Calculated properties

Y4Co4Ga (C2/m) by r2SCAN meta-GGA => unit-cell volume 340.8 Å³, number of atoms in the cell 18, volume per atom 18.94 Å³
2H-SiC (P63mc) by PET-OMAD-S (machine-learned potential) => unit-cell volume (4 atoms) 41.42 Å³
Ti3Nb3GeSi2 (P-62m, No. 189) by HISS+SOC => unit-cell volume (Z = 1) 141.6 Å³
Ge2In2STe4 (Cm) by r2SCAN meta-GGA => unit-cell volume (18 atoms) 539.3 Å³, volume per atom 29.96 Å³
Ga5ScN6 (R3) by r2SCAN meta-GGA => unit-cell volume (hexagonal axes, 36 atoms) 426.3 Å³, volume per atom 11.84 Å³
Sr2ZrSnO6 (strontium zirconium tin oxide) (P4/mmm, No. 123) by CHGNet 0.3.0 (machine-learned potential) => unit-cell volume (Z = 1) 143.7 Å³, volume per atom 14.37 Å³
CsRh4Ge3 (cesium rhodium germanide) (R-3m, No. 166) by r²SCAN+rVV10 => unit-cell volume (hexagonal axes) 500.2 Å³, number of formula units Z 3
AuCuO (gold copper oxide) (Cmme, No. 67) by DFT (PBE) => unit-cell volume (12 atoms) 189.4 Å³
GeSiO4 (C2221) by DFT (PBE) => unit-cell volume 367.3 Å³, number of atoms in the cell 24
ordered NbS0.75Se1.25 (P3m1, No. 156) by GFN1-xTB (tight binding) => unit-cell volume 200.3 Å³, number of atoms in the cell 12
Y3N2 (yttrium nitride) (R-3m, No. 166) by r²SCAN+rVV10 => unit-cell volume (hexagonal axes, 15 atoms) 275.1 Å³
YIr3B2 (P6/mmm) by r2SCAN meta-GGA => unit-cell volume 80.16 Å³, number of formula units Z 1
Zr6VTe2 (zirconium vanadium telluride) (P-62m, No. 189) by DFT-LDA => unit-cell volume (9 atoms) 184.3 Å³
RbGeI3 (Pm-3m, No. 221) by r2SCAN meta-GGA => unit-cell volume (5 atoms) 208.6 Å³
Li3TaTe4 (lithium tantalum telluride) (P-43m, No. 215) by r2SCAN meta-GGA => unit-cell volume (Z = 1) 292.6 Å³
Mg3LuAl2N3O3 (C2/m, No. 12) by DFT (PBEsol) => unit-cell volume 235.8 Å³, number of formula units Z 2
Pt4GeSi3 (Cmc21, No. 36) by DFT (PBE) => unit-cell volume 509.2 Å³, number of formula units Z 4
CdGa2 (I4/mmm) by r²SCAN+SOC => unit-cell volume (6 atoms) 115.9 Å³
Ca4Mn5CuNi2As8 (Fmm2) by DFT (PBEsol) => unit-cell volume 1376 Å³, number of formula units Z 4
AsSbSTe2 (Imm2, No. 44) by DFT (PBEsol) => unit-cell volume (Z = 4) 520.2 Å³
Y-Fe compound YFe (P63/mmc, No. 194) by DFT (PBEsol) => unit-cell volume 77.72 Å³, number of formula units Z 2, volume per atom 19.43 Å³
Mg2Pb (Fm-3m) by DFT-LDA => unit-cell volume 307.7 Å³, number of formula units Z 4
HfZr2Ti3Nb3Ga3 (Cmm2, No. 35) by BEEF-vdW => unit-cell volume 438.0 Å³, number of formula units Z 2, volume per atom 18.25 Å³
HgCd2Te3 (Imm2) by Stillinger-Weber (force field) => unit-cell volume (Z = 2) 406.7 Å³, volume per atom 33.89 Å³
Sc-Cu-Zn-Ag compound Sc6Cu2ZnAg3 (I4mm, No. 107) by r2SCAN meta-GGA => unit-cell volume 448.7 Å³, number of atoms in the cell 24
rock-salt CaO (Fm-3m) by rigid-ion Morse (force field) => unit-cell volume (Z = 4) 108.9 Å³
Hf-Cu compound HfCu2 (P6/mmm, No. 191) by PET-OMat-S (machine-learned potential) => unit-cell volume (Z = 1) 45.17 Å³
ordered Mg0.25Cd0.75S0.25Se0.75 (P3m1, No. 156) by HSE06 hybrid DFT => unit-cell volume (8 atoms) 219.6 Å³
MgCdS2 (magnesium cadmium sulfide) (R3m, No. 160) by r2SCAN meta-GGA => unit-cell volume (hexagonal axes) 287.8 Å³, number of formula units Z 3
Mg (Im-3m) by DFT (PBEsol) => unit-cell volume 44.74 Å³, number of atoms in the cell 2
L12 HfPt3 (Pm-3m) by SevenNet-0 (machine-learned potential) => unit-cell volume 65.67 Å³, number of atoms in the cell 4
Se (C2) by MACE-MPA-0+D3(BJ) (machine-learned potential) => unit-cell volume (6 atoms) 172.3 Å³